Simulation summary

When SmCuCd [P$\bar{6}$2m, #189] is calculated with r²SCAN, the EPC constant λ is 0.50, the proportion of the total e-ph coupling strength λ carried by the three lowest-lying branches is 24 %, the SC transition temperature with 4f magnetism ignored is 0.76 K, the anisotropic superconducting T$_{c}$ neglecting 4f magnetic moments is 0.81 K, the superconducting transition temperature from the McMillan equation without 4f moments is 0.86 K and the Allen–Dynes T$_{c}$ neglecting 4f magnetic moments is 0.88 K.

We ran r²SCAN on Y6O5F8 [P1] and found that its electron effective mass m* is 0.93 mₑ.

When the InGaP$_{2}$/Sr$_{0.8}$Hf$_{0.2}$O$_{1.2}$ interface is calculated with r2SCAN with hybrid band edges (remark: a learned potential made the glass; this method failed its lab check), the conduction-band offset ΔE$_{c}$ (Sr$_{0.8}$Hf$_{0.2}$O$_{1.2}$ minus InGaP$_{2}$) is 1.341 eV and the valence-band offset ΔE$_{v}$ (barrier for holes from InGaP$_{2}$ into Sr$_{0.8}$Hf$_{0.2}$O$_{1.2}$) is 1.735 eV.

We ran r2SCAN with HSE06 band edges on Fe$_{Cu}$ in YCuTeS [P2$_{1}$/c, #14] (remark: further charges may be stable) and found that its spectral width of the emission at room temperature (h⁺ capture, initial q = 0) is 0.22 eV.